formula  space group  theory  result
LaCu2HgSi  I4mm  PBEsol  unit-cell volume (Z = 2) 186.3 Å³; volume per atom 18.63 Å³
FeMnO<sub>2</sub>  R-3m, No. 166  r²SCAN  cell volume V (hexagonal axes, Z = 3) 124.0 Å³
ordered NaTa<sub>0.5</sub>Nb<sub>0.5</sub>O<sub>3</sub>  Imm2, No. 44  HSE06  unit cell volume (20 atoms) 245.8 Å³
In<sub>2</sub>Na<sub>2</sub>SiS<sub>6</sub>  Cc, No. 9  r²SCAN  unit-cell volume 1111 Å³; number of formula units Z 4
VPt2Sb3  Pm  r2SCAN+rVV10  cell volume (Z = 12) 1518 Å³; volume per atom 21.09 Å³
GeSi<sub>3</sub>  P2/m, No. 10  PBEsol  unit cell volume 165.2 Å³; number of formula units Z 2; volume per atom 20.65 Å³
Cu<sub>2</sub>Co<sub>3</sub>Si  P2<sub>1</sub>/m, No. 11  r²SCAN  unit-cell volume (Z = 4) 264.5 Å³
arsenopyrite-type RuSbTe  P21/c  r²SCAN  unit cell volume 269.3 Å³; number of formula units Z 4
Al<sub>3</sub>InN<sub>2</sub>Sb<sub>2</sub>  Cm, No. 8  PBEsol  cell volume 318.0 Å³; number of formula units Z 2
RuPtW  P4/nmm, No. 129  PET-OMat-S (machine-learned potential)  cell volume (Z = 2) 91.16 Å³
selenium (Se)  C2, No. 5  rVV10  volume of the unit cell (6 atoms) 160.7 Å³
AuRb<sub>4</sub>I<sub>2</sub>Cl  P-1, No. 2  r²SCAN  unit cell volume 722.7 Å³; number of formula units Z 2
Fe<sub>2</sub>BaP<sub>2</sub>  I4/mmm, No. 139  SevenNet-0 (machine-learned potential)  unit-cell volume 180.4 Å³; number of atoms in the cell 10
ZnV<sub>6</sub>Sb  Pm-3, No. 200  PET-OMat-S (machine-learned potential)  volume of the conventional unit cell (Z = 1) 115.3 Å³
Ga<sub>4</sub>Pr<sub>3</sub>LaO<sub>12</sub>  Pm, No. 6  r²SCAN  volume of the conventional unit cell (Z = 1) 235.2 Å³
Ni<sub>4</sub>LiO<sub>5</sub>  C2/m, No. 12  r²SCAN  unit-cell volume 174.6 Å³; number of atoms in the cell 20; volume per atom 8.730 Å³
HBO  R32, No. 155  r²SCAN  conventional cell volume (hexagonal axes) 376.1 Å³; number of formula units Z 9
Fe<sub>6</sub>TmSb<sub>6</sub>  Cmcm, No. 63  PBE  unit cell volume (52 atoms) 926.6 Å³; volume per atom 17.82 Å³
SnZnNiCo  F-43m, No. 216  r²SCAN  unit-cell volume 216.6 Å³; number of formula units Z 4
Al<sub>2</sub>PtSrSi  I4mm, No. 107  r²SCAN  volume of the conventional unit cell (10 atoms) 196.3 Å³
InClBr2  P1  HSE06+D3(BJ)  unit-cell volume (Z = 2) 231.0 Å³
Na2TlAsBr6  #146  r2SCAN+rVV10  unit cell volume (hexagonal axes, 30 atoms) 927.0 Å³
Al<sub>2</sub>Mo<sub>3</sub>Nb<sub>2</sub>Ta  C2, No. 5  HSE06  unit cell volume (Z = 2) 256.9 Å³; volume per atom 16.05 Å³
Nb<sub>5</sub>Ta<sub>8</sub>  P-1, No. 2  MACE-MPA-0 (machine-learned potential)  cell volume V 237.9 Å³; number of atoms in the cell 13
In2AlGaSbAs3  Cm  SevenNet-0+D3(BJ) (machine-learned potential)  unit cell volume 432.4 Å³; number of atoms in the cell 16
AgSn2  Fm-3m  r²SCAN  conventional cell volume 305.6 Å³; number of formula units Z 4
Pd<sub>5</sub>BaGe<sub>3</sub>  Cmcm, No. 63  r²SCAN  unit cell volume 677.2 Å³; number of atoms in the cell 36; volume per atom 18.81 Å³
CoW<sub>2</sub>B<sub>2</sub>  Immm, No. 71  PBEsol  unit-cell volume (Z = 2) 100.8 Å³
Cu2CdSnO4  C2/m  r²SCAN  volume of the unit cell 223.9 Å³; number of atoms in the cell 16
Al<sub>3</sub>CuNi  P-3m1, No. 164  r²SCAN  unit cell volume (10 atoms) 139.7 Å³
ordered MgTe<sub>0.25</sub>Se<sub>0.75</sub>  Pmn2<sub>1</sub>, No. 31  r2SCAN+rVV10  cell volume V (16 atoms) 443.2 Å³
AgAsSe<sub>2</sub>  R-3m, No. 166  rVV10  volume of the unit cell (hexagonal axes, Z = 3) 271.1 Å³; volume per atom 22.59 Å³